Simulation summary

When Al2 Se2 Te2 Zn1 (No. 5) (600 K) is calculated with r²SCAN+rVV10, the κ_L ∥ a (within one 100 nm grain) is 2.4 W/m-K, the intragrain lattice thermal conductivity along b for a grain size of 100 nm is 2.1 W/m-K and the phonon thermal conductivity in the c direction inside one 100 nm grain is 2.2 W/m-K.

When Cs1 Nd1 S2 (No. 194) (600 K) is calculated with r²SCAN+rVV10, the κ_L ∥ a (within one 100 nm grain) is 1.6 W/m-K, the intragrain lattice thermal conductivity along b for a grain size of 100 nm is 1.6 W/m-K and the phonon thermal conductivity in the c direction inside one 100 nm grain is 0.82 W/m-K.